Simulation summary

According to r²SCAN, amorphous Al52Si27Mg13Ti8 oxide (remark: a learned potential made the glass) has a calculated energy gap including band tails of 3.221 eV.

According to HSE06, a-Si0.79La0.21O1.43N0.31 (remark: a learned potential made the glass) has a calculated energy gap including band tails of 4.694 eV.